Simulation summary

In2AlP2As [P3m1] by r2SCAN+rVV10 => calculated minimum direct band gap 1.510 eV